B5P3AsSb (R3m)
functional: GFN1-xTB (tight binding)
bulk elastic modulus: 154 GPa

KFeBr3 (Pnma, orthorhombic)
functional: r²SCAN+U+rVV10
bulk elastic modulus: 25 GPa

B2 MgAg (Pm-3m, cubic)
functional: revTPSS
bulk elastic modulus: 73 GPa
experiment: bulk modulus 67.6 GPa (beta', single crystal, 150 K, from single-crystal elastic constants)

KLa4Se5 (C2/m, monoclinic)
functional: r2SCAN meta-GGA
bulk elastic modulus: 58 GPa

lithium cuprate (Li2CuO2) (C2/m, monoclinic)
functional: r²SCAN+U
bulk elastic modulus: 99 GPa

Co4InGe3 (R3, rhombohedral)
functional: r2SCAN meta-GGA
bulk elastic modulus: 155 GPa

Pb2(PO4)I (P21/c)
functional: r2SCAN meta-GGA
bulk elastic modulus: 28 GPa

BaPt2Ni (R-3m, rhombohedral)
functional: DFT (PBEsol)
bulk elastic modulus: 77 GPa

Sb4Se3 (R-3m, rhombohedral)
functional: r²SCAN+rVV10
bulk elastic modulus: 36 GPa

ordered Ta0.6Nb0.4C (I4/mmm, tetragonal)
functional: r2SCAN meta-GGA
bulk elastic modulus: 329 GPa

Cd2AsI (Pna21, orthorhombic)
functional: r²SCAN+rVV10
bulk elastic modulus: 31 GPa

CaCu2O3 (Pmmn, orthorhombic)
functional: r2SCAN meta-GGA
bulk elastic modulus: 74 GPa

C30H22N8O2 (P-1, triclinic)
functional: r²SCAN+rVV10
bulk elastic modulus: 14 GPa

Y3Mg3ZnAl2 (P-62m, hexagonal)
functional: r2SCAN meta-GGA
bulk elastic modulus: 59 GPa

Sr9Pb3O2 (P-3m1, trigonal)
functional: r2SCAN meta-GGA
bulk elastic modulus: 36 GPa

CaLaPd4 (F-43m, cubic)
functional: r2SCAN meta-GGA
bulk elastic modulus: 109 GPa

K3AuI2 (I4/mmm)
functional: HISS+SOC
bulk elastic modulus: 11 GPa

YRuPtGe2 (I-4m2, tetragonal)
functional: r2SCAN meta-GGA
bulk elastic modulus: 151 GPa

Ba2Sn3Bi2 (C2/m, monoclinic)
functional: r²SCAN+rVV10
bulk elastic modulus: 34 GPa

SiSeSF5 (Cm, monoclinic)
functional: rVV10
bulk elastic modulus: 36 GPa

Al3AsSb2 (P3m1, trigonal)
functional: DFT (PBEsol)
bulk elastic modulus: 58 GPa

Y2Sc2CSn2 (I4/mmm, tetragonal)
functional: PET-OMAD-S (machine-learned potential)
bulk elastic modulus: 74 GPa

Co2Pt2PdNi (P4mm, tetragonal)
functional: EAM (force field)
bulk elastic modulus: 207 GPa

ordered Cs0.5Rb0.5KAuP (Pm, monoclinic)
functional: DFT (PBEsol)
bulk elastic modulus: 22 GPa